DFT results

According to AFQMC on cohesion (with the RPA's size correction), orthorhombic MgB$_4$ (Pnma, #62) has a cohesive energy by AFQMC of 5.25 eV per atom and a share of the cohesive energy that comes from correlation of 28 %.
According to AFQMC on cohesion (with the RPA's size correction), cubic Ca$_3$PN (Pm$\bar{3}$m, #221) has a cohesive energy by AFQMC of 3.87 eV per atom and a share of the cohesive energy that comes from correlation of 43 %.